Calculated properties

Calculations on tetragonal Cu$_4$Y$_3$P$_4$O$_2$ in I4/mmm, tetragonal with r2SCAN yield a formation energy of -1.53 eV per atom. With r2SCAN, we obtain for hexagonal IrNi$_5$ in P$\bar{6}$2m, hexagonal a formation energy of 0.02 eV per atom. Calculations on hexagonal AuLa$_2$Ge$_3$ in P$\bar{6}$m2, hexagonal with r2SCAN yield a formation energy of -0.87 eV per atom. With r²SCAN+U, we obtain for trigonal Ta$_2$MnRa$_3$O$_9$ in P$\bar{3}$m1, trigonal a formation energy of -3.17 eV per atom. Calculations on trigonal PuFeHgO$_6$ in P$\bar{3}$1c, trigonal with r²SCAN+U yield a formation energy of -1.59 eV per atom. Calculations on cubic Al$_7$Ti in Fm$\bar{3}$m, cubic with WC yield a formation energy of -0.15 eV per atom. With LDA, we obtain for cubic Mg$_4$SrK in F$\bar{4}$3m, cubic a formation energy of 0.02 eV per atom. With r²SCAN+rVV10, we obtain for triclinic C$_{20}$H$_6$F$_{10}$N$_2$O$_2$ in P$\bar{1}$, triclinic a formation energy of -0.56 eV per atom. With r²SCAN+U+rVV10, we obtain for trigonal MnCu$_2$Cs$_3$Br$_9$ in P$\bar{3}$m1, trigonal a formation energy of -1.26 eV per atom. Calculations on monoclinic MgAs$_4$Se$_8$ in C2/m, monoclinic with SevenNet-0 (machine-learned potential) (remark: doubtful: it includes the strain energy of another functional's geometry) yield a formation energy of -0.17 eV per atom. Calculations on monoclinic RhPtLi$_4$O$_6$ in C2, monoclinic with r2SCAN yield a formation energy of -1.53 eV per atom. Calculations on orthorhombic VTaBa$_2$N$_6$ in Amm2, orthorhombic with PBEsol yield a formation energy of -0.89 eV per atom. Calculations on orthorhombic Al$_2$Ca$_5$Ge$_2$N$_8$ in Pbcn, orthorhombic with r2SCAN yield a formation energy of -1.10 eV per atom. With r2SCAN, we obtain for tetragonal Ti$_2$Be$_4$Sr$_9$BaN$_{12}$ in P4/nmm, tetragonal a formation energy of -1.14 eV per atom. With r2SCAN, we obtain for Hf6NO in R-3 a formation energy of -1.25 eV per atom. Calculations on tetragonal AuCo$_2$Nb$_2$ in P4/mbm, tetragonal with r2SCAN yield a formation energy of -0.12 eV per atom.